W2MoSi6 [C2/m]
functional: DFT (PBE)
unit cell volume: 246.2 Å³
number of formula units Z: 2

Se [P3121]
functional: PET-OMAD-S+D3(BJ) (machine-learned potential)
unit cell volume (3 atoms): 67.16 Å³

C16H12CdN6O4 [C2/c]
functional: r2SCAN+rVV10
unit cell volume: 1537 Å³
number of atoms in the cell: 156
volume per atom: 9.850 Å³

Mg3Y3Zn2Al [P-62m]
functional: hybrid DFT (HSE06)
unit cell volume: 210.2 Å³
number of formula units Z: 1

TaSbO5 [Amm2]
functional: SCAN
unit cell volume: 190.4 Å³
number of atoms in the cell: 14

C4H12Cu3N20 [P-1]
functional: r2SCAN+rVV10
unit cell volume (Z = 2): 797.2 Å³

KPH [P1]
functional: PET-OMat-S (machine-learned potential)
unit cell volume (6 atoms): 157.6 Å³

Sr3Ca2ZnN3Cl3 [Cm]
functional: mBEEF
unit cell volume (Z = 2): 500.4 Å³